* Th-Au-Cd compound ThAu₂Cd (Fm3̄m), (111) slab: r²SCAN surface energy σ 1.08 J/m²